Q: What does r2SCAN give for AuAg₂Te₃ (space group Immm)?
A: The color coordinate L* is 67, the a* value is 38, the b* value is 2 and the C* (CIELAB color) is 38.

Q: What does r2SCAN give for Ga₂Au₉Sr₃ (space group Immm)?
A: The color coordinate L* is 84, the a* value is -2, the b* value is 5 and the C* (CIELAB color) is 6.